r²SCAN predicts that Co2AlGe2 (P-3m1) has a cell volume (Z = 1) of 66.12 Å³.
rMS-RPBEl predicts that HfZrPt12In2 (I4/mmm) has a cell volume of 509.9 Å³, a number of formula units Z of 2 and a volume per atom of 15.93 Å³.